Within r2SCAN+U+rVV10, orthorhombic Co2FeCl6 (space group No. 58) is found to have a calculated energy gap of 2.56 eV.
rhombohedral Ag2PdCl6 (space group No. 148) was studied in DD-r2SCANH with spin-orbit coupling, where its calculated energy gap equals 1.93 eV.
Within HSE06@PBE, zinc-blende GaAs (space group F-43m) (at 4 GPa) is found to have a calculated energy gap of 1.71 eV. Experiment gives GaAs (zincblende, F-43m) at ambient pressure a band gap of 1.4 eV.
Within HSE06 hybrid DFT, hexagonal ordered InSe0.5S0.5 (space group No. 187) (+2% biaxial strain in the (0001) plane) is found to have a calculated energy gap of 0.97 eV.
Within HSE06@PBE, W2S3Te (space group Pmn21) is found to have a calculated energy gap of 0.84 eV.
Within AM05, orthorhombic TiTaSi (space group No. 62) is found to have a calculated energy gap of 0.00 eV.
Within HSE06 hybrid DFT, monoclinic BaSi3P2S4 (space group No. 5) is found to have a calculated energy gap of 3.04 eV.
rhombohedral BeHfO3 (space group No. 167) was studied in PBE0, where its calculated energy gap equals 7.17 eV.